Simulation summary

[r2SCAN+rVV10] Ba3P2S8 [P-3m1], (10-11) surface, ending in 2 S over Ba: direction-averaged surface stress (tensile positive) = 0.6 N/m
[r²SCAN] Mg5In2 [Ibam], (010) surface, ending in half a plane of Mg over Mg and In: direction-averaged surface stress (tensile positive) = 0.4 N/m
[r²SCAN] CaLa2Ag3 [P4/mmm, #123], (103) facet, top layer CaLa2Ag3, then CaLa2Ag3: direction-averaged surface stress (tensile positive) = 0.9 N/m
[r²SCAN] AgCu2MnSe4 [I-42m], (110) surface, ending in half a plane of Cu over Se: direction-averaged surface stress (tensile positive) = 0.6 N/m